Calculated properties

KPbCoO4 (P2/c); r2SCAN+rVV10; unit cell volume (Z = 2): 206.1 Å³
AgPd<sub>5</sub>La<sub>2</sub> (#139); r2SCAN; volume of the unit cell (Z = 2): 303.7 Å³
Sn<sub>3</sub>Ge<sub>2</sub>C<sub>7</sub> (#156); r2SCAN; unit cell volume (Z = 1): 159.7 Å³
ZnBa<sub>3</sub>Si<sub>3</sub> (#44); r2SCAN; volume of the conventional unit cell (14 atoms): 415.4 Å³; volume per atom: 29.67 Å³
wurtzite-stannite MgCu<sub>2</sub>SiSe<sub>4</sub>; HSE06; volume of the unit cell (16 atoms): 356.8 Å³; volume per atom: 22.30 Å³
Ag<sub>3</sub>Pd<sub>2</sub>La (#191); HSE03+SOC; unit-cell volume: 120.9 Å³; number of formula units Z: 1
TaPaSrO<sub>6</sub> (#188); r2SCAN; cell volume V (18 atoms): 288.2 Å³
Hf<sub>3</sub>Ba<sub>2</sub>O<sub>8</sub> (#12); r2SCAN; unit-cell volume (Z = 2): 423.1 Å³
Cu<sub>3</sub>Hf<sub>2</sub>Sc (#123); r2SCAN; conventional cell volume: 100.9 Å³; number of formula units Z: 1
Mg<sub>5</sub>S<sub>3</sub>Se<sub>2</sub> (#8); HSE06; conventional cell volume: 481.9 Å³; number of atoms in the cell: 20
CdGeI<sub>4</sub> (#6); PBE+D3(BJ); volume of the unit cell: 635.5 Å³; number of formula units Z: 3; volume per atom: 35.31 Å³
Cu5SeS4 (C2/m); r2SCAN+rVV10; cell volume: 1372 Å³; number of formula units Z: 8
GaZn<sub>2</sub>Ru<sub>4</sub>Ge (#123); SevenNet-l3i5 (machine-learned potential); unit cell volume: 111.6 Å³; number of formula units Z: 1
SnSi3 (R-3m); PET-OMAD-S (machine-learned potential); conventional cell volume (hexagonal axes, 12 atoms): 297.8 Å³
AgInO (#123); r2SCAN; volume of the conventional unit cell (3 atoms): 52.23 Å³
In<sub>2</sub>AsSb (#129); r2SCAN; conventional cell volume (8 atoms): 215.1 Å³; volume per atom: 26.89 Å³